DFT results

At the r2SCAN level, ordered NbAs₀.₇₅P₀.₂₅ (Cm) shows a volume of the unit cell of 274.8 Å³ and a number of atoms in the cell of 16. According to HSE06+D3, Tl2Cu3Pd3O8 (C2/c) has a unit cell volume (64 atoms) of 823.7 Å³. According to GFN1-xTB (tight binding), TaW₃S₈ (P6̄m2) (remark: doubtful: it relaxed to a cell whose proportions differ from the given one's by over 8%) has a conventional cell volume (12 atoms) of 203.9 Å³. According to rev-vdW-DF2, rock-salt mercury(II) sulfide has a cell volume of 168.9 Å³ and a number of formula units Z of 4. According to r2SCAN, Mg₃RuPd₂Ga₃ (P6̄2m) has a unit cell volume of 144.8 Å³ and a number of atoms in the cell of 9. At the rev-vdW-DF2 level, Hf₄O (Pm3̄m) shows a conventional cell volume of 89.27 Å³ and a number of atoms in the cell of 5. According to r2SCAN, osmium disilicide (Cmce) has a volume of the unit cell (48 atoms) of 677.8 Å³ and a volume per atom of 14.12 Å³. According to r2SCAN, PtNi₂CuTi₄ (P4mm) has a cell volume V of 112.5 Å³ and a number of atoms in the cell of 8. According to PBE+D3(BJ), MoPtS₄ (P3̄m1) has a conventional cell volume of 210.1 Å³ and a number of atoms in the cell of 12. At the r2SCAN level, Y₅Cu₄Ga (P4/mmm) shows a conventional cell volume of 211.9 Å³ and a number of formula units Z of 1. According to PET-OMat-S+D3(BJ) (machine-learned potential), PbFCl-type NdSeF has a unit cell volume (6 atoms) of 115.3 Å³. According to rVV10, ordered Sn₀.₂₅Ge₀.₇₅O (Pm) has a unit cell volume (8 atoms) of 139.3 Å³. According to PET-MAD-S 1.6 (machine-learned potential), Ba₄CaSe₅ (R3̄m) has a unit-cell volume (hexagonal axes) of 1029 Å³, a number of formula units Z of 3 and a volume per atom of 34.30 Å³. According to HSE06, mixed-valence perovskite CsAuI₃ has a conventional cell volume (20 atoms) of 893.6 Å³ and a volume per atom of 44.68 Å³. At the PBE level, Na₁₂Hg₂CuAgO₈ (Amm2) shows a volume of the conventional unit cell (48 atoms) of 897.1 Å³. At the PET-OMat-S (machine-learned potential) level, Sc3AlN4 (Imm2) shows a unit cell volume of 204.2 Å³ and a number of formula units Z of 2. According to PBE, iron orthotantalate (F222) has a conventional cell volume of 302.3 Å³ and a number of atoms in the cell of 24. At the HSE06 level, MgLaAgPb2 (I-4m2) shows a cell volume (Z = 2) of 272.1 Å³. According to r2SCAN+rVV10, dinitrogen oxide (Pnma) has a unit cell volume of 174.0 Å³ and a number of formula units Z of 4. At the r2SCAN+U+rVV10 level, Tl₄Mg₂FeCl₁₁ (Amm2) shows a unit cell volume of 959.8 Å³ and a number of formula units Z of 2. According to HSE06, LuPdP (Amm2) has a unit cell volume (Z = 2) of 108.6 Å³. At the vdW-DF level, Ruddlesden-Popper Ba₂ZrO₄ (I4/mmm) shows a conventional cell volume (Z = 2) of 250.7 Å³. According to PBE, Ge₃Si₃N₈ (P6̄) has a unit-cell volume of 162.6 Å³ and a number of formula units Z of 1. At the PET-OMAD-S (machine-learned potential) level, CrB-type yttrium monosilicide (Cmcm) shows a unit cell volume of 168.4 Å³ and a number of formula units Z of 4. At the PET-OMat-S (machine-learned potential) level, orthorhombic barium difluoride shows a volume of the unit cell of 226.0 Å³ and a number of atoms in the cell of 12. According to r2SCAN, rubidium auride (Pm3̄m) has a unit cell volume (2 atoms) of 68.76 Å³. According to r2SCAN, FeCoPd₄ (P4/mmm) has a unit cell volume of 83.88 Å³, a number of formula units Z of 1 and a volume per atom of 13.98 Å³. According to HSE06, ZrSnO₄ (Pmmm) has a unit cell volume of 149.3 Å³, a number of atoms in the cell of 12 and a volume per atom of 12.44 Å³. At the PBEsol level, La₂Bi (I4/mmm) shows a conventional cell volume (Z = 4) of 392.4 Å³ and a volume per atom of 32.70 Å³. At the r2SCAN level, RaBaWO₅ (C2/m) shows a cell volume V (Z = 4) of 646.1 Å³ and a volume per atom of 20.19 Å³. At the LDA level, RbCaSbI₆ (P312) (remark: doubtful: it relaxed to a cell whose proportions differ from the given one's by over 8%) shows a cell volume V of 385.6 Å³, a number of formula units Z of 1 and a volume per atom of 42.84 Å³. At the PBEsol level, Ti₂SiGe (C2/m) shows a unit cell volume of 118.9 Å³, a number of formula units Z of 2 and a volume per atom of 14.86 Å³.